At the r2SCAN+U level, FMoO2 (#123) shows a volume of 14.6 Å³/atom.
According to r²SCAN, FeTh2S5 (C2/c) has an elastic constant (C11) of 141 GPa, an elastic constant (C12) of 62.5 GPa, an elastic constant (C13) of 67.0 GPa, an elastic constant (C22) of 104 GPa, an elastic constant (C23) of 82.3 GPa and an elastic constant (C33) of 139 GPa.